## Au2Ti (I4/mmm)
HISS results
unit cell volume (6 atoms): 103.3 Å³

## Pb2S5Se3W2 (P3m1)
rev-vdW-DF2 results
unit cell volume: 262.3 Å³
number of atoms in the cell: 12
volume per atom: 21.86 Å³

## sulvanite copper niobium sulfide
MACE-MPA-0 (machine-learned potential) results
unit cell volume: 170.9 Å³
number of formula units Z: 1

## hexagonal Laves phase Be2W
PBEsol results
unit cell volume: 123.3 Å³
number of formula units Z: 4
volume per atom: 10.28 Å³

## D022 tantalum trialuminide
r2SCAN results
unit cell volume: 125.1 Å³
number of atoms in the cell: 8

## AlInAu2Sb4 (P222)
r2SCAN results
unit cell volume: 192.7 Å³
number of formula units Z: 1

## Cu2La3Zn (P4/mmm)
PET-OMAD-S (machine-learned potential) results
unit cell volume: 141.4 Å³
number of formula units Z: 1
volume per atom: 23.56 Å³

## TiNbO4 (Pmn21)
SevenNet-l3i5 (machine-learned potential) results
unit cell volume: 137.8 Å³
number of formula units Z: 2
volume per atom: 11.48 Å³